DFT results

SrCrGeO₅ [C2/c, no. 15] by PBE+U (remark: another spin order may be lower) → total spin moment 2.0 μB/formula unit
LiBi2OsO6 [R3] by HSE06 hybrid DFT → total spin moment 0.00 μB/formula unit
IrO2 [P42/mnm] by PBE+D3 → total spin moment 0.00 μB/formula unit
IrAl3 [Pm-3n] by r2SCAN meta-GGA → total spin moment 0.00 μB/formula unit
VRh [Pm-3m] by PBEsol+SOC → total spin moment 1.59 μB/formula unit
Y₂AgSi₂ [C2/m, no. 12] by r2SCAN meta-GGA → total spin moment 0.00 μB/formula unit
KSbP₂S₆ [P2₁, no. 4] by r2SCAN+rVV10 → total spin moment 0.00 μB/formula unit
CaFe₄Sb₁₂ [Im3̄, no. 204] by DFT (PBE) (remark: other calculations of this phase find no net moment) → total spin moment 1.83 μB/formula unit
awaruite (Ni₃Fe) by DFT-LDA → total spin moment 4.63 μB/formula unit
Cs₂MgPuO₆ [I4/mmm, no. 139] by r2SCAN meta-GGA → total spin moment 0.00 μB/formula unit
Mn₃Fe₅ [Cmmm, no. 65] by r2SCAN meta-GGA → total spin moment 15.86 μB/formula unit
YCuOSe [P4/nmm] by DFT (PBEsol) → total spin moment 0.00 μB/formula unit
DyMgCu₄ [F4̄3m, no. 216] by r2SCAN meta-GGA (remark: 4f moments left out) → total spin moment 0.00 μB/formula unit
1144-type RbSrFe₄As₄ by r2SCAN meta-GGA → total spin moment 0.00 μB/formula unit
VMoB₂ [Amm2, no. 38] by r2SCAN+rVV10 → total spin moment 0.00 μB/formula unit
CrAl [Cmcm, no. 63] by DFT (PBEsol) (remark: another spin order may be lower) → total spin moment 0.61 μB/formula unit